Computed values

- perovskite DyVO3: r2SCAN+U largest altermagnetic splitting between spin-up and spin-down bands 0.13 eV, mean altermagnetic band splitting 0.012 eV
- KNiMoO4F (#15): r2SCAN largest altermagnetic splitting between spin-up and spin-down bands 0.18 eV, mean altermagnetic band splitting 0.025 eV, E(lowest non-altermagnetic order) − E(lowest altermagnetic order) 1.2 meV per magnetic atom
- Mn2VI6 (#58): r2SCAN+U+rVV10 largest altermagnetic splitting between spin-up and spin-down bands 0.23 eV, mean altermagnetic band splitting 0.032 eV, E(lowest non-altermagnetic order) − E(lowest altermagnetic order) 1.7 meV per magnetic atom
- Fe2SiO5 (#141): r2SCAN+U largest altermagnetic splitting between spin-up and spin-down bands 0.55 eV, E(lowest non-altermagnetic order) − E(lowest altermagnetic order) 14.6 meV per magnetic atom